Calculated properties

- Pt3Al in Pm-3m, point defect Si_Al, 1 of 8 replaced: mBEEF density of states within about 0.4 eV of the Fermi energy 0.517 states/eV per atom
- Ca2BiSbO6 in R3, CB electrons: r²SCAN + spin-orbit coupling thermopower at 600 K for a doping level of 1e+18 cm⁻³ -674 μV K⁻¹, thermopower at 600 K for a doping level of 1e+19 cm⁻³ -476 μV K⁻¹, thermopower at 600 K for a doping level of 1e+20 cm⁻³ -282 μV K⁻¹, thermopower at 600 K for a doping level of 1e+21 cm⁻³ -115 μV K⁻¹
- In2SeS2 in I4_1md: r²SCAN+rVV10 shifted to the HSE06 gap theoretical E_onset − E_g 0.03 eV, E_onset (direct absorption, α = 10/μm) 3.80 eV, 589 nm absorption coefficient due to k-conserving transitions 0.00 per μm, ideal solar cell efficiency η (thickness L = 0.5 μm, direct absorption) 8.0 %
- ordered NiSn0.25Ge0.75(012) surface in P2_1/m, spin polarization neglected: r²SCAN surface energy γ 1.22 J/m2